First-principles data

With PBEsol+DMFT at 600 K with a fixed double counting, paramagnetic, we obtain for Ni3V5Te8 (Pm) (double counting: fixed, bands: pbesol, kelvin: 600) a paramagnet's gap by DMFT of 0.0 eV, a mass enhancement by DMFT of 1.90, an electronic heat capacity coefficient γ by DMFT, per formula unit of 67.7 mJ/(mol K²), a paramagnet's largest lasting local moment along one axis by DMFT of 1.17 μB and a largest instantaneous local moment along one axis by DMFT of 2.26 μB. With r2SCAN, we obtain for the complex formed by a calcium dopant on an aluminum site and a magnesium dopant on an aluminum site in α-Al2O3 (remark: the host may rearrange around Ca_Al–Mg_Al(+1)) a binding energy (positive if they attract) (Ca_Al(+1) + Mg_Al(0) → Ca_Al–Mg_Al(+1)) of 0.42 eV. With r2SCAN+rVV10, we obtain for Ag (111)/Ni2B (112) a work of separation of 2.73 J/m², a work of adhesion (at most twice the metal's surface energy) of 2.48 J/m², a contact angle of 0 degrees and a spacing of 1.75 Å. With r2SCAN, we obtain for Fe3Co (I4/mmm) a wavelength (dip in reflectance) of 410 nm and a reflectance (dip in reflectance) of 50 %. With r2SCAN, we obtain for Tm2YbS4 (Pnma) a bulk modulus of 74 GPa. Calculations on ZnRuSbO6 (P4_2nm) with r2SCAN yield an elastic constant (C11) of 233 GPa, an elastic constant (C12) of 182 GPa, an elastic constant (C13) of 146 GPa, an elastic constant (C33) of 413 GPa, an elastic constant (C44) of 89.9 GPa and an elastic constant (C66) of 177 GPa. Calculations on Zr4InSi (P4/mcc) with r2SCAN yield an interband ε2 (3 eV) of 12 and an interband ε2 (5 eV) of 9.5. With r2SCAN+rVV10 shifted to the HSE06 gap, we obtain for RbMg2Cd2Sb3 (Pmmm) a refractive index at long wavelengths of 3.29, an electronic permittivity of 10.9, a refractive index at 589 nm of 4.12, a birefringence at long wavelengths of 0.170, a birefringence at 589 nm of 0.552 and an onset of direct absorption at 1 per μm of 1.01 eV. With r2SCAN+rVV10, we obtain for CsAg2PS4 (I222) an electron mass (along a) of 0.38 m_e, an electron mass (along b) of 0.42 m_e and an electron mass (along c) of 0.49 m_e. With r2SCAN, we obtain for La2Y2Au3 (I213) a unscreened plasma energy of free electrons of 1.56 eV, a lowest plasmon of 11.86 eV, a plasmonic quality −ε1/ε2 at 633 nm of 0.76, a sunlight absorbed by an opaque piece of 36 %, a daylight through a 10 nm film of 34 % and a mean interband ε2 from 800 to 2500 nm of 47. With HSE06, we obtain for Li2RaGeSe4 (I-42m) (-1.6% biaxial strain parallel to (001)) a lattice constant a of 6.924 Å, a lattice constant c of 8.824 Å, a density of 4.933 g/cm³, a mean distance to the nearest neighbour of 2.546 Å, a shortest distance from Ra to its first shell of neighbours of 3.324 Å and a longest distance from Ra to its first shell of neighbours of 3.546 Å. Calculations on Pd5CuZn6 (Cmmm) with r2SCAN (remark: metallic, and in good metals electrons carry most of the heat) yield a bulk over shear modulus of 2.87, a longitudinal sound speed of 4.77 km/s, a transverse sound speed of 2.33 km/s, a mean sound speed of 2.61 km/s, a Debye temperature of 325 K and a minimum lattice thermal conductivity of 0.91 W/(m K). With r2SCAN, we obtain for TiGe2O6 (C2/c) an energy above hull of 51 meV/atom, a cohesive energy of 5.55 eV/atom and a density of 4.15 g/cm³. With r2SCAN, we obtain for ScRu6Ga5 (Immm) a calculated band gap of 0.00 eV. Calculations on C7H5AlCl2O2 (P-1) with HSE06 yield a calculated band gap of 4.09 eV. With r2SCAN, we obtain for Ba6RhPdAg2 (P2_1/c) an electrons per atom (filled shells, Ag 4d) of 9.9 and a band centre from the Fermi level (filled shells, Ag 4d) of -4.83 eV. Calculations on a film of orthorhombic SrGa2Te4 (010) on hexagonal MoSe2 (0001) with r2SCAN+rVV10 with HSE06 band edges yield a valence offset (film less substrate) of 1.09 eV and a conduction offset (film less substrate) of 0.539 eV. Calculations on Rb2AcYTe4 (P2/m) with r2SCAN yield a hole mass (harmonic mean over directions) of 0.446 m_e. Calculations on a carbon-site vacancy in C10Cl8 (P2_1/c) (Wyckoff position 4e at (0.34, 0.06, 0.3)) with DD-RSH-CAM yield a transition level above valence band (-1/-2) of 3.83 eV and a transition level below conduction band (-1/-2) of 0.26 eV. With r2SCAN, we obtain for In3Ga2AlP6 (Pm) a volume of 22.9 Å³ per atom. With r2SCAN, we obtain for Fe2MnSi (Fm-3m) a formation energy of -0.18 eV per atom. With r2SCAN, we obtain for Ag4SbSe5 (I4/m) a field gradient Vzz (Ag) of 1.64 ×10²¹ V/m², a field gradient's asymmetry (Ag) of 0.15, a field gradient Vzz (Sb) of 4.94 ×10²¹ V/m², a field gradient's asymmetry (Sb) of 0.00, a quadrupole coupling size (Sb) of 64.8 MHz and a highest NQR line (Sb) of 19.5 MHz. With r2SCAN+U, we obtain for Bi5Cu2O12 (C2/m) a formation energy of -1.01 eV per atom. Calculations on ordered PdGa0.5Al0.5 (P2_1) with r2SCAN yield a bulk modulus of 159 GPa.